Calculated properties

* Ir3Si (001) [I4/mcm]/TiO2 (112) [I41/amd]: r2SCAN+rVV10 (remark: this method failed a lab check: work of separation) work of interfacial separation 1.75 J/m2